Simulation summary

| formula | symmetry | method | result |
|---|---|---|---|
| WMo2Se6 | P3m1 | r2SCAN meta-GGA | refractive index for light polarized perpendicular to the c axis 3.867; refractive index n_c (E ∥ c) 2.388 |
| potassium trisulfide | Cmc2_1 | r2SCAN and r2SCAN+rVV10 | refractive index for light polarized along the a axis 2.167; n_b 1.768; refractive index n_c (E ∥ c) 1.942 |
| Ca2Ga2SiO6(OH)2 | I-42m | r2SCAN meta-GGA | refractive index for light polarized perpendicular to the c axis 1.697; refractive index n_c (E ∥ c) 1.696 |
| LaCoTeO6 | P312 | r2SCAN and r2SCAN+U | refractive index for light polarized perpendicular to the c axis 2.167; refractive index n_c (E ∥ c) 1.985 |